[Boltzmann equation in PBEsol] tetragonal AgZnInTe3 (space group I-42d, no. 122), temperature: 300: directionally averaged lattice thermal conductivity κl at room temperature from the phonon BTE with PBEsol force constants = 2.69 W m⁻¹ K⁻¹, lowest directional κL at room temperature from the PBEsol phonon Boltzmann transport equation = 2.41 W m⁻¹ K⁻¹, max/min anisotropy ratio of κ_lat at room temperature from Boltzmann transport calculations using the PBEsol functional = 1.17, average phonon linewidth-to-frequency ratio at room temperature from the Boltzmann transport equation with PBEsol = 2.23 %, relative contribution of phonon coherences to the lattice thermal conductivity at room temperature (BTE, PBEsol) = 6.21 %
[r2SCAN] tetragonal CaCo2SiAs (space group I4mm, no. 107): bare plasma frequency ωpl = 3.15 eV, root-mean-square Fermi velocity = 3.43 ×10⁵ m/s, ρ0 × λ = 18.1 ×10⁻¹⁶ Ω m², minimum plasma frequency = 3.02 eV, largest principal plasma frequency = 3.39 eV, ρ × λ (best axis) = 17.4 ×10⁻¹⁶ Ω m²
[PBEsol] tetragonal ScGaAl2N4 (space group P4mm, no. 99): hole effective mass mh* harmonically averaged over directions = 0.295 m0, modulus of rigidity (Hill average) = 171.0 GPa, polycrystalline Young's modulus (Hill) = 411.1 GPa, second-order elastic constant C11 = 486.4 GPa, second-order elastic constant C12 = 44.66 GPa
[r²SCAN with HSE06 band edges] 4H-SiC, interstitial Cu, under the most favorable growth conditions for the defect: formation energy for EF in the middle of the band gap = 4.80 eV
[DD-r²SCANH] monoclinic HgZn3Se2Te2 (space group Pm, no. 6): calculated bandgap energy = 1.09 eV
[PET-OMAD-S (machine-learned potential)] trigonal CsCaBiBr6 (space group P-31m, no. 162): compression modulus = 8 GPa
[r²SCAN with HSE06 band edges] orthorhombic Rb4Mg3H10 (space group Cmce, no. 64), interstitial Li, in equilibrium with the competing phases the host would decompose into (remark: further charges may be stable): formation energy at the VBM for charge state +1 = -1.73 eV, formation energy at the VBM for charge state -1 = 6.40 eV
[r2SCAN] Sr3SeO6 (space group P21/c), at 300 K: cubic anharmonicity of the forces at classical thermal amplitudes as a percentage of the harmonic term = 12, percent of heat-carrying phonon scattering due to four-phonon processes = 14, wave-like tunneling share of κL in percent = 25
[HSE06] CuF2·2H2O (space group C2/m): maximum magnitude of the atomic-sphere moment μ(Cu) = 0.81 μB; vs experiment: ordered moment = 0.8 μB (for Cu, neutron diffraction)
[r²SCAN+rVV10] orthorhombic Cs2Ni3Se4 (space group Fmmm, no. 69), at T = 300 K: cubic anharmonicity of the forces at classical thermal amplitudes as a percentage of the harmonic term = 21, percent of heat-carrying phonon scattering due to four-phonon processes = 11, wave-like tunneling share of κL in percent = 3
[r2SCAN] TcP3 (space group Pnma): temperature derivative of the valence band maximum energy at room temperature without thermal expansion = 0.05 meV/K, VBM ZPR (fixed lattice) = 16 meV, valence band edge shift at room temperature (fixed lattice) = 25 meV
[r²SCAN with HSE06 band edges] HgZn2S3 (space group Fdd2), Al on Zn's site, site 8a at 0 0 1.0, in the growth that favours it most: formation energy at the VBM for charge state +1 = -1.27 eV, formation energy at the VBM for charge state 0 = 0.82 eV
[r²SCAN+rVV10] cubic MgCd3Se4 (space group P-43m, no. 215): shear modulus G = 15 GPa, Young's modulus (Y) = 41 GPa
[r2SCAN] tetragonal Cs2GaF5 (space group P4/mmm, no. 123): cesium electric field gradient (Vzz) = 9.11 ×10²¹ V/m², Cs quadrupolar asymmetry parameter ηQ = 0.71, absolute value of the nuclear quadrupole coupling constant of cesium = 0.755 MHz, highest Cs NQR frequency = 0.153 MHz, gallium electric field gradient (Vzz) = 9.15 ×10²¹ V/m², Ga quadrupolar asymmetry parameter ηQ = 0.00
[BEEF-vdW] tetragonal Ti4PtAg (space group P4/mmm, no. 123): formation energy per atom = -0.33 eV/atom
[r²SCAN+rVV10] BaAg2SiTe3Se (space group Cm): nearest-neighbour bond length d(Si–Se) = 2.27 Å, nearest-neighbour bond length d(Si–Te) = 2.51 Å, nearest-neighbour bond length d(Ag–Se) = 2.77 Å, nearest-neighbour bond length d(Ba–Se) = 3.43 Å
[r²SCAN+rVV10] tetragonal Fr3Ag2Br7 (space group I4/mmm, no. 139): nearest-neighbour bond length d(Ag–Br) = 2.68 Å, nearest-neighbour bond length d(Fr–Br) = 3.66 Å
[r2SCAN] monoclinic FeTe2O5Br (space group P21/c, no. 14): spin contribution to the Fe magnetic moment = 3.83 μB; vs experiment: ordered moment = 4.02 μB (single crystal, for Fe, amplitude of incommensurate modulated moment, combined 1.8 K and 5 K data, neutron diffraction)
[AM05] triclinic NaAgI6 (space group P-1, no. 2), +1.5% (001) biaxial strain, out-of-plane dimension fixed (remark: doubtful: it relaxed to a cell whose proportions differ from the given one's by over 8%): hole effective mass mh* harmonically averaged over directions = 0.250 m0, strain-induced change in total energy = 1.579 meV per atom, average of the two in-plane principal stresses (tension taken as positive) = 0.390 GPa
[PBEsol] monoclinic Ti2TaWC4 (space group P2/m, no. 10): ⟨dNN⟩ (W site, 6-fold coordination) = 2.171 Å
[HSE06 + SOC] cubic perovskite KZnF3, holes in the valence band: peak thermoelectric power factor per relaxation time at room temperature = 39 ×10¹⁰ W/(m K² s), peak thermoelectric power factor per relaxation time at 600 K = 70 ×10¹⁰ W/(m K² s), peak thermoelectric power factor per relaxation time at 900 K = 93 ×10¹⁰ W/(m K² s)
[r2SCAN] Ni3Pt4Ga2 (space group C2/m): shear modulus G = 60.9 GPa, Young's modulus (Y) = 167 GPa, Poisson's ratio σ = 0.37, crystal density = 15 g/cm^3, incompressibility K = 215 GPa, universal anisotropy factor AU = 0.78
[r²SCAN+rVV10] monoclinic C2H8CoMoN2O4 (space group P21/c, no. 14): μ_Co = 2.53 μB
[r2SCAN] SrSi6 (space group Cmcm) (remark: without LO-TO splitting): highest Γ-point phonon frequency = 433 cm⁻¹
[r2SCAN] Y2Si3O3N4 (space group P21): magnetic moment per atom = 0.00 Bohr magnetons per atom
[r2SCAN] β-MnGa2S4: maximum local magnetic moment = 4.21 μB, magnetisation μ0M = 0.00 T, energy gain of the FM state over the most stable alternative spin configuration = -7 meV per magnetic atom
[PBEsol] orthorhombic BaS2 (space group Immm, no. 71), +2.4% biaxial strain parallel to (010): strain-induced change in total energy = 6.389 meV per atom, average of the two in-plane principal stresses (tension taken as positive) = 1.421 GPa
[GW (G0W0@HSE06)] tetragonal BaZnSbF (space group P4/nmm, no. 129): quasiparticle residue at the top of the valence band = 0.79, Z factor at the conduction band edge = 0.80
[r2SCAN] tetragonal Lu2CrO6 (space group I-42m, no. 121), under +4.5% shear between [110] and [001]: average nearest-neighbor distance = 1.893 Å, shortest bond length from Lu to its first coordination sphere = 2.212 Å, maximum first-shell Lu–neighbour separation r_max = 2.269 Å
[r2SCAN] tetragonal La5Au2Sb (space group I4/mcm, no. 140): magnetisation μ0M = 0.055 T, spin polarization at EF = 13 %
[HSE06] CaNi2O4 (space group C2/m): maximum magnitude of the atomic-sphere moment μ(Ni) = 0.92 μB, maximum magnitude of the atomic-sphere moment μ(O) = 0.12 μB
[HSE06] monoclinic Li3Rh2PaS6 (space group C2/m, no. 12): calculated spin-resolved band gap (one channel) = 2.49 eV